{"formula": "orthorhombic NaGeO(AsO4)", "sg": "#62", "xc": "r2SCAN meta-GGA", "total spin moment [μB per formula unit]": 0.00}
{"formula": "CoPt2Ni", "sg": "Pmm2", "xc": "OFR2", "remark": "another spin order may be lower", "magnetic moment [μB/formula unit]": 3.31}
{"formula": "Tb4CoAg", "sg": "F-43m", "xc": "r2SCAN meta-GGA", "remark": "4f moments left out", "total spin moment per formula unit [μB]": 0.00}
{"formula": "orthorhombic PrTi3Bi4", "sg": "#69", "xc": "r2SCAN meta-GGA", "remark": "4f moments left out", "net moment per formula unit [μB]": 0.00}
{"formula": "CoBr2", "sg": "P42/nmc", "xc": "r²SCAN+U", "total magnetic moment per formula unit [μB]": 0.00}
{"formula": "monoclinic V2Mo2O11", "sg": "#12", "xc": "r²SCAN+rVV10", "magnetic moment [μB per formula unit]": 0.00}
{"formula": "monoclinic MgPdV2O6", "sg": "#12", "xc": "r²SCAN+U", "remark": "the magnetic order is undecided", "total magnetic moment [μB per formula unit]": 0.32}
{"formula": "tetragonal Cd11Zn4HfTe16", "sg": "#121", "xc": "r²SCAN+rVV10", "remark": "the magnetic order is undecided", "total magnetic moment per formula unit [μ_B]": 1.98}
{"formula": "orthorhombic Fe7Pt8Ni", "sg": "#65", "xc": "DFT (PBE)", "remark": "another spin order may be lower", "total spin moment per formula unit [μB]": 23.76}
{"formula": "triclinic Li3TcO5", "sg": "#1", "xc": "r²SCAN+rVV10", "magnetic moment [μB/formula unit]": 0.00}
{"formula": "rhombohedral CeCr6S8", "sg": "#148", "xc": "r2SCAN meta-GGA", "total magnetic moment [μB/formula unit]": 0.00}
{"formula": "orthorhombic chromium sulfide bromide (CrSBr)", "sg": "#59", "xc": "HSE06 hybrid DFT", "net moment per formula unit [μB]": 3.0}
{"formula": "monoclinic PbMgGe2O6", "sg": "#15", "xc": "r²SCAN+rVV10", "total spin moment [μB per formula unit]": 0.00}
{"formula": "cubic NaW2O6", "sg": "#225", "xc": "r2SCAN meta-GGA", "total spin moment [μB/formula unit]": 0.00}
{"formula": "monoclinic Na2ScPaS4", "sg": "#10", "xc": "r2SCAN meta-GGA", "net magnetic moment [μB/formula unit]": 0.00}
{"formula": "rhombohedral Hf2ZrS", "sg": "#160", "xc": "r2SCAN meta-GGA", "magnetic moment per formula unit [μB]": 0.00}
{"formula": "LuScAg2Si2", "sg": "P-6m2", "xc": "r2SCAN meta-GGA", "total magnetic moment [μB/formula unit]": 0.00}
{"formula": "gamma-titanium aluminide", "sg": "#123", "xc": "r²SCAN+D3", "total magnetic moment [μB per formula unit]": 0.00}
{"formula": "MgCd2P2", "sg": "P-3m1", "xc": "r²SCAN+rVV10", "total magnetic moment [μB/formula unit]": 0.00}
{"formula": "tetragonal MgMnFe2N", "sg": "#123", "xc": "DFT-LDA", "remark": "another spin order may be lower", "total spin moment [μB per formula unit]": 3.82}
{"formula": "orthorhombic CBTSe (BaCu2SnSe4)", "sg": "#40", "xc": "r²SCAN+rVV10", "total spin moment [μB/formula unit]": 0.00}
{"formula": "La4Ni3Os", "sg": "Pmm2", "xc": "r2SCAN meta-GGA", "net magnetic moment [μB/formula unit]": 0.00}
{"formula": "AlTe", "sg": "P63/mmc", "xc": "optB86b-vdW", "magnetic moment per formula unit [μB]": 0.00}
{"formula": "trigonal YCrSbO6", "sg": "#149", "xc": "r²SCAN+U", "total magnetic moment [μB/formula unit]": 0.00}